First-principles data

Formula & Space group & System & Method & Remark & Result \\
\hline
RhNi2Se6 & C2/m & - & r2SCAN+rVV10 & - & elastic constant C46 12.3 GPa \\
Cr4MnTe8 & R-3m & - & r2SCAN+rVV10 & - & worst-axis resistivity scaling figure of merit ρ0 × λ 69.8 ×10⁻¹⁶ Ω m²; degree of spin polarization of the current 17 % \\
Ir2La3B2N3 & I4/mmm & - & PBEsol + SOC & - & RMS Fermi speed 0.43 ×10⁶ m/s; logarithmic average phonon frequency ω_log 25 meV; root-mean-square phonon energy ħω_2 weighted by electron–phonon coupling 40 meV; electron-phonon coupling constant λ times mean square phonon energy 590 meV²; phonon energy at which the cumulative electron-phonon coupling λ(ω) reaches half its total 21 meV; high-energy cut-off of the phonon spectrum 120 meV \\
Ir5Fe2V & Fmm2 & - & r²SCAN & - & density of states at the Fermi level 0.71 per eV per atom \\
Nb3TeCl7 & P-3m1 & - & HSE06 + SOC & The electrons are so heavy that they may hop rather than move in bands, which the calculation assumes & undoped Seebeck coefficient at 900 K in the density-of-states scattering model -399 uV/K \\
NiPd(NH3)4(C2O4)2·4H2O & I222 & - & r2SCAN+U+rVV10 & - & net spin moment 0.05 μB/atom \\
Ag3SO4 & P-3m1 & - & r²SCAN & - & volumetric mass density 5.77 g/cm^3; energy of cohesion 3.68 eV/atom \\
GaTa3C & Cmcm & - & r²SCAN & - & net spin moment 0.00 μB/atom \\
Re2Sc5C7 & Cmmm & - & r²SCAN & - & average interband ε₂ between 800 and 2500 nm 18 \\
CrF5 & Pbcm & - & r2SCAN+U+rVV10 & - & average atomic basin volume of chromium from Bader analysis 5.9 Å^3; average atomic basin volume of fluorine from Bader analysis 13.8 Å^3 \\
MgCa2O3 & Immm & holes in the valence band & HSE06 + SOC & - & largest ratio of power factor to scattering time at room temperature 13 ×10¹⁰ W/(m K² s); largest ratio of power factor to scattering time at 600 K 38 ×10¹⁰ W/(m K² s); largest ratio of power factor to scattering time at 900 K 59 ×10¹⁰ W/(m K² s) \\
Pd21Ge8 & I41/a & for T = 300 K & r²SCAN & metallic, and in good metals electrons carry most of the heat; the lattice part leaves out scattering by electrons, so may be too high & κL along a 0.85 W/m·K; LTC along the b-axis 0.85 W/m·K; LTC along the c-axis 0.80 W/m·K \\
Bi2Pt2LaBa & P-3m1 & fixed BaLaNi2Bi2 cell & HSE06 & - & lowest zone-center optical phonon frequency (negative if imaginary) 47.54 cm⁻¹ \\
SnPbS2 & P21/c & two-dimensional structure, 3-layer & HSE06 & - & theoretical smallest direct gap 1.875 eV \\
In7Au4Sr3 & C2/m & - & r²SCAN & - & elastic constant C44 33.2 GPa; elastic constant C55 18.4 GPa; elastic constant C66 22.9 GPa; elastic constant C15 4.4 GPa; elastic constant C25 -9.8 GPa; elastic constant C35 1.7 GPa \\
NpK2I6 & R-3 & - & r2SCAN+rVV10 shifted to the HSE06 gap & - & theoretical absorption onset relative to the band gap 0.12 eV; direct optical absorption onset E_onset at 10 μm⁻¹ 2.70 eV; optical absorption coefficient for vertical transitions at a wavelength of 589 nm 0.00 per μm; ideal solar cell efficiency for a 0.5 μm thick absorber with direct absorption only 12.5 % \\
BiPtCa & Pnma & - & r²SCAN & metallic, and in good metals electrons carry most of the heat & ratio of bulk modulus to shear modulus 2.69; longitudinal speed of sound 3.36 km/s; shear wave velocity 1.68 km/s; mean sound velocity vm 1.88 km/s; θD 194 K; minimum lattice contribution to the thermal conductivity 0.45 W/m·K \\
cubic hafnium tungstate & - & O_i, in the growth environment that most promotes this defect & r2SCAN with HSE06 band edges & - & E_form at the VBM (q = +2) -1.46 eV; E_form at the VBM (q = +1) 0.21 eV; E_form at the VBM (q = 0) 2.22 eV; E_form at the VBM (q = -1) 5.32 eV; E_form at the VBM (q = -2) 7.75 eV \\
SnBe2GeP4 & I-4 & - & r²SCAN & signs depend on the cell's orientation & piezo coefficient d14 -1.2 pC/N; piezo coefficient d15 -0.1 pC/N; piezo coefficient d31 -0.2 pC/N; piezo coefficient d36 -1.0 pC/N \\
Au2ThP2 & P-3m1 & - & r²SCAN & - & energy above hull (E_hull) 56 meV atom⁻¹; energy of cohesion 4.66 eV/atom; volumetric mass density 10.96 g/cm^3; E_form (SOC) -0.747 eV/atom \\
olivine Mn2GeS4 & - & for T = 600 K & r²SCAN & - & third- to second-order force ratio F3/F2 in percent at classical thermal displacements 26; percentage of the inverse lifetime of heat-carrying phonons due to four-phonon collisions 14; percentage of lattice thermal conductivity from wave-like tunnelling 27 \\
NiAs-type chromium monotelluride & P63/mmc & - & r²SCAN & - & heat of formation -0.38 eV/atom \\
K3AsS4 & Pnma & (010) surface & r²SCAN & - & surface energy γ 0.23 J/m² \\
Rh2Ni2Co3 & C2/m & - & r²SCAN & - & net spin moment 1.29 μB/atom \\
PtO2 on PbFI & - & - & r2SCAN+rVV10 with HSE06 band edges & - & CBO (PtO2 − PbFI) -0.632 eV \\
ordered ZnSe0.5S0.5 & P3m1 & electron trapped by its own lattice distortion & r²SCAN & no self-trapped carrier was found & self-trapping energy 0.00 eV \\
MoNbGe2 & P3m1 & - & PET-OMat-S (machine-learned potential) & - & lowest zone-center optical phonon frequency (negative if imaginary) 83.25 cm⁻¹ \\
Zn4P6ON12 & I-43m & N_O, assuming phase equilibrium with the bulk decomposition products & r2SCAN with HSE06 band edges & further charges may be stable & E_form at the VBM (q = 0) 2.08 eV; E_form at the VBM (q = -1) 3.07 eV \\
Ta3NbAl4 & Pm & - & MACE-MPA-0 (machine-learned potential) & - & compression modulus 169 GPa \\
MgBa2P2 & Ibam & - & r2SCAN + SOC & The undoped crystal's own electrons and holes change the coefficient by 10 μV/K or more up to 10¹⁸ per cm³ at 900 K, and the second set's often at heavier doping and lower temperature too. Those values hang on the gap, and on giving electrons and holes the same relaxation time. r2SCAN usually makes a gap too narrow. HSE06 gives these bands a gap of 1.27 eV & Seebeck tensor component Saa at 600 K without doping -276 uV/K; Seebeck tensor component Saa at 900 K without doping -268 uV/K; Seebeck tensor component Sbb at 600 K without doping 0 uV/K; Seebeck tensor component Sbb at 900 K without doping -140 uV/K; undoped thermopower at 600 K with ∇T along c -192 uV/K; undoped thermopower at 900 K with ∇T along c -118 uV/K \\
Pt3Cu & P4/mmm & - & r²SCAN & - & intraband plasma frequency ωp (isotropic average) 7.185 eV; Drude ħω_p (ab-plane component) 7.610 eV; Drude plasma energy ħω_p along the c axis 6.248 eV; (ρλ)_avg over directions 5.157 10⁻¹⁶ Ω m²; basal-plane resistivity scaling figure of merit (ρ0λ) 4.730 10⁻¹⁶ Ω m²; ρλ product along [001] 6.291 10⁻¹⁶ Ω m² \\
Na4Sn2Si3O12 & R-3c & - & r²SCAN & - & average atomic basin volume of sodium from Bader analysis 8.8 Å^3; average atomic basin volume of tin from Bader analysis 9.6 Å^3; average atomic basin volume of silicon from Bader analysis 2.8 Å^3; average atomic basin volume of oxygen from Bader analysis 16.4 Å^3 \\